Calculated properties

Q: What does r²SCAN give for Y3Zn3Ga (Imm2, orthorhombic)?
A: The number of 4d electrons per yttrium atom in filled states is 2.3, the yttrium 4d band centre (filled states only, Fermi level at zero) is -1.58 eV, the number of 3d electrons per zinc atom in filled states is 9.9, the zinc 3d band centre (filled states only, Fermi level at zero) is -7.22 eV, the number of 4s electrons per gallium atom in filled states is 1.3 and the gallium 4s band centre (filled states only, Fermi level at zero) is -6.50 eV.

Task: estimate the r²SCAN result for La2Rh2CuGe3 (Amm2, orthorhombic).
Answer: number of 5d electrons per lanthanum atom in filled states 2.1, lanthanum 5d band centre (filled states only, Fermi level at zero) -2.54 eV, number of 4f electrons per lanthanum atom in filled states 0.2, lanthanum 4f band centre (filled states only, Fermi level at zero) -1.94 eV, number of 4d electrons per rhodium atom in filled states 8.3 and rhodium 4d band centre (filled states only, Fermi level at zero) -2.97 eV

Task: estimate the r2SCAN+rVV10 result for Tl5LaSe4 (C2/m, monoclinic).
Answer: number of 4p electrons per selenium atom in filled states 4.6 and band center ε_4p − E_VBM of occupied Se states -1.98 eV

Task: estimate the r²SCAN result for strontium zinc oxysulfide (SrZnOS) (Pnma, orthorhombic).
Answer: number of 3d electrons per zinc atom in filled states 9.9, band center ε_3d − E_VBM of occupied Zn states -5.16 eV, number of 2p electrons per oxygen atom in filled states 5.4, band center ε_2p − E_VBM of occupied O states -1.90 eV, number of 3p electrons per sulfur atom in filled states 5.3 and band center ε_3p − E_VBM of occupied S states -1.54 eV